CsCuNpS3 (space group #63)
functional: r²SCAN+rVV10
remark: without LO-TO splitting
highest zone-center phonon: 336 cm⁻¹